Computed values

We ran PBEsol on N<sub>4</sub>ScTi<sub>5</sub> (P-1) and found that its net spin moment is 0.00 μ_B/atom.

When Co<sub>3</sub>NPd (Pm-3m) is calculated with r2SCAN, the net spin moment is 1.13 μ_B/atom.